1. ordered Ga₀.₇₅Al₀.₂₅Sb₀.₇₅As₀.₂₅ [Cm]: DFT (PBEsol) cell volume V 433.4 Å³, number of atoms in the cell 16, volume per atom 27.09 Å³
2. IrLi₂Mg [Fmmm]: r2SCAN meta-GGA cell volume V (Z = 4) 231.6 Å³, volume per atom 14.48 Å³
3. beta-BFe: DFT (PBEsol) cell volume V (8 atoms) 62.47 Å³
4. Sr2FeRuO6 [I4/m]: DFT (PBE) cell volume V (Z = 2) 245.8 Å³
5. F₃LiSn [R3m]: r2SCAN meta-GGA cell volume V (hexagonal axes, 15 atoms) 200.7 Å³
6. LaNaSb₂ [P6₃/mmc]: r²SCAN+rVV10 cell volume V 261.9 Å³, number of formula units Z 2
7. CaMg₃NO₄Sc [R3m]: r2SCAN meta-GGA cell volume V (hexagonal axes, Z = 3) 321.3 Å³
8. NaGaSSe [R3m]: DFT-LDA cell volume V (hexagonal axes) 468.6 Å³, number of atoms in the cell 24
9. MnFeSeTe [Pmm2]: PBE+D3(BJ) cell volume V (Z = 1) 76.97 Å³, volume per atom 19.24 Å³
10. Mn₅Mo₃Zr₄ [P6̄m2]: r2SCAN meta-GGA cell volume V (Z = 1) 207.0 Å³
11. AuCNS [C2/c]: DFT (PBEsol) cell volume V 609.3 Å³, number of formula units Z 8
12. CsCl-type CdLa: DFT (PBEsol) cell volume V (Z = 1) 57.69 Å³
13. paraelectric LiNbO3 [R-3c]: DFT (PBE) cell volume V (hexagonal axes, Z = 6) 325.5 Å³
14. NaSr2InI4Br2 [P1]: r2SCAN meta-GGA cell volume V 424.4 Å³, number of atoms in the cell 10
15. CuKP₂S₅ [P2₁/c]: r2SCAN meta-GGA cell volume V (36 atoms) 837.7 Å³
16. BaCOSi [P3m1]: DFT (PBEsol) cell volume V 63.70 Å³, number of formula units Z 1